Computed values

According to r2SCAN, a vanadium atom occupying a Cr lattice site in FeCrY₂ in R3m (site fraction 1/7) has a substitution energy of -0.25 eV.

According to HSE06, the Al_Cd defect in rhombohedral cadmium metastannate (site fraction 1/8) (remark: doubtful: it includes the strain energy of another functional's geometry) has a substitution energy of -2.07 eV.

According to r2SCAN, the Ge_Si defect (site 1 of 3) in MoCo₂Si₃ in R3m (site fraction 1/12) has a substitution energy of 0.60 eV.

At the HSE06 level, the Co_Pd defect in Al₁₁PdLa in C2/m (site fraction 1/4) (remark: doubtful: it includes the strain energy of another functional's geometry) shows a substitution energy of 1.43 eV.

According to r2SCAN, the Hf_Sc defect in Au₂RhSc in I4/mmm (site fraction 1/9) has a substitution energy of -0.03 eV.

At the r2SCAN level, the Ni_Al defect in AlZn₂AgSe₄ in I4̄2m (site fraction 1/5) shows a substitution energy of 2.74 eV.

At the r2SCAN-L level, S substituting for Sb in In7As5Sb2 in C2/m (1 in 4) (remark: doubtful: it includes the strain energy of another functional's geometry) shows a substitution energy of -1.58 eV.

According to vdW-DF, Mg substituting for Cu in T′-La2CuO4 in I4/mmm (1 in 5) (remark: doubtful: it includes the strain energy of another functional's geometry) has a substitution energy of -3.55 eV.

At the HSE06 level, the P_N defect (site 6 of 6) in Ta₃YN₆ in P2₁/m (site fraction 1/24) shows a substitution energy of 3.61 eV.

At the PBEsol level, a vanadium atom occupying a Cr lattice site in NiMn₂Cr in P4/mmm (site fraction 1/8) (remark: doubtful) shows a substitution energy of -0.52 eV.

At the OFR2 level, the Bi_Sb defect in SnIn₂Au₂Sb in P4̄m2 (site fraction 1/4) (remark: doubtful: it includes the strain energy of another functional's geometry) shows a substitution energy of 0.00 eV.

At the rev-vdW-DF2 level, Pt substituting for Nb (11-fold site) in Nb5Si3 in Fmmm (1 in 20) (remark: doubtful: it includes the strain energy of another functional's geometry) shows a substitution energy of 1.04 eV.

At the MACE-MPA-0 (machine-learned potential) level, the La_Zr defect in TiZrBa₂O₆ in Fm3̄m (site fraction 1/4) shows a substitution energy of 2.71 eV.

According to PBEsol, the C_N defect (4-fold site) in Ta₄N₅ in I4/m (site fraction 1/20) has a substitution energy of 1.92 eV.

According to WC, the Pd_Si defect in zircon (ZrSiO₄) (site fraction 1/6) (remark: doubtful: it includes the strain energy of another functional's geometry) has a substitution energy of 10.33 eV.

At the OFR2 level, Si substituting for In (8-fold site) in In10Sn4Bi in I4/m (1 in 20) (remark: doubtful: it includes the strain energy of another functional's geometry) shows a substitution energy of 0.95 eV.